PET-OMat-S (machine-learned potential) predicts that VGeSi (F222, orthorhombic) has a unit cell volume (Z = 8) of 331.5 Å³.
r2SCAN gives Sc2LaS4 (Cmcm, orthorhombic) a volume of the unit cell of 595.8 Å³ and a number of atoms in the cell of 28.
PBEsol predicts that Mg2NiAgSb2 (P-4m2) has a volume of the unit cell (Z = 1) of 121.4 Å³ and a volume per atom of 20.23 Å³.
r2SCAN gives Mg17Zn9RuO27 (R3m) a cell volume V (hexagonal axes, Z = 3) of 1534 Å³.
r2SCAN predicts that Ga8Fe4Sc (I4/mmm, tetragonal) has a unit cell volume (26 atoms) of 374.7 Å³.
r²SCAN+rVV10 gives GaPtLiNa (F-43m, cubic) a unit cell volume (Z = 4) of 245.0 Å³.
r2SCAN gives Zr2HfSiC4 (P3m1, trigonal) a cell volume V (8 atoms) of 118.6 Å³ and a volume per atom of 14.83 Å³.
r2SCAN gives La2AuZn4Ge3 (P-4m2) a cell volume (10 atoms) of 197.7 Å³ and a volume per atom of 19.77 Å³.
r2SCAN gives GdBaCl5 (C2/c, monoclinic) a unit cell volume of 732.8 Å³ and a number of atoms in the cell of 28.
r²SCAN+rVV10+SOC predicts that Pb2CdAs2 (R-3m, rhombohedral) has a unit-cell volume (hexagonal axes, Z = 3) of 394.2 Å³.
r²SCAN+rVV10 gives orthorhombic Ca3AsN a volume of the unit cell of 422.2 Å³, a number of atoms in the cell of 20 and a volume per atom of 21.11 Å³.
PW91 gives ordered Hg0.5Zn0.5S (P3m1, trigonal) a unit-cell volume (4 atoms) of 92.25 Å³ and a volume per atom of 23.06 Å³.